DFT results

formula	symmetry	case	theory	result
Fe2TiGa	Fm-3m	-	DFT (r2SCAN)	wavelength at the reflectance minimum 450 nm; reflectivity at the dip wavelength 45 %
ZrSe	P63/mmc	-	DFT (r2SCAN)	electronic density of states near the Fermi level (within about 0.2 eV) 0.363 states/eV per atom; Fermi velocity averaged over the Fermi surface 3.850 10⁵ m/s; Voigt–Reuss–Hill shear modulus 72.82 GPa; Hill-averaged Young's modulus 182.8 GPa; C11 172.3 GPa; C12 92.69 GPa
NaLiNpBr6	P-31c	-	r2SCAN+rVV10	energy above hull (E_hull) 0.0 meV per atom; energy of cohesion 3.54 eV/atom; theoretical density 4.61 g/cc; formation energy per atom including spin-orbit coupling -1.698 eV/atom
silicon	Ia-3	Bi_Si, x_Bi = 6.25%	hybrid DFT (HSE06)	calculated HOMO-LUMO energy gap ΔE_HL 0.000 eV
TaWO4	Cmmm	-	r2SCAN+U	V_zz(Ta) -30.7 ×10²¹ V/m²; quadrupole asymmetry parameter for tantalum 0.85; Ta quadrupolar coupling constant C_Q (absolute value) 2353 MHz; highest ν_NQR(Ta) 465 MHz; V_zz(W) 10.5 ×10²¹ V/m²; quadrupole asymmetry parameter for tungsten 0.01
Fe14CoSi	Cmmm	-	DFT (r2SCAN)	theoretical density 7.78 g/cc; signed distance to the hull of all other phases (positive above) 14 meV per atom; energy of cohesion 4.76 eV/atom; DOS at E_F 0.52 per eV per atom
NaMnBr4	C2/c	-	r2SCAN+U+rVV10	hole eff. mass (13° from c) 1.7 m_0; hole effective mass along b 4.5 m_0; hole effective mass at 13° from the a* axis 12 m_0
AsSeI	P21/c	holes	HSE06 + spin-orbit coupling	thermopower at 600 K for a doping level of 1e+18 cm⁻³ 721 uV/K; thermopower at 600 K for a doping level of 1e+19 cm⁻³ 523 uV/K; thermopower at 600 K for a doping level of 1e+20 cm⁻³ 324 uV/K; thermopower at 600 K for a doping level of 1e+21 cm⁻³ 122 uV/K
ZrAuGaSn	Pmmm	-	DFT (r2SCAN)	real part ε_1 of the complex permittivity for 633 nm light 5.4; ε_2 at 633 nm 23
Mg3BeO4	P63mc	-	HSE06+BSE	index of refraction n at a wavelength of 589 nm accounting for electron-hole attraction 1.791
SrLa6Te8	Fm-3m	-	r2SCAN+rVV10	plasma frequency ω_p 3.46 eV; v_F,rms 6.79 ×10⁵ m/s; product of resistivity and mean free path 28.7 ×10⁻¹⁶ Ω m²
Co4Ni	I4/m	-	DFT (r2SCAN)	shear modulus 85.1 GPa; Young's modulus E 225 GPa; ν 0.32; theoretical density 9.14 g/cc; K 214 GPa; universal anisotropy index (5G_V/G_R + K_V/K_R − 6) 3.2
Pb2CdO2Br2	C2/m	temp. 600 K	r2SCAN+rVV10	median phonon mean free path for heat conduction 9.5 nm; median velocity of the phonons responsible for heat conduction 1.5 km/s; τ_median of heat-conducting phonons 5.4 ps
Y3ScSb2	Ibam	-	r2SCAN+rVV10	Bader volume averaged over Y sites 19.1 Å^3; Bader volume averaged over Sc sites 16.7 Å^3; Bader volume averaged over Sb sites 41.4 Å^3
Ba6RuAu	R-3	-	DFT (r2SCAN)	total spin moment M_spin with spin–orbit coupling (SOC) 1.09 μB per formula unit
Ni3Se2 (10-11) on top of Ni3S2 (10-11), lattice match 2	-	-	r2SCAN+rVV10	separation work 0.928 J/m^2; closest atomic contact across the interface 2.15 Å; contact potential across the interface -0.0144 eV